Computed values

At the r2SCAN level, W2IrCu (space group Cmmm) shows a unit-cell volume of 115.1 Å³ and a number of formula units Z of 2.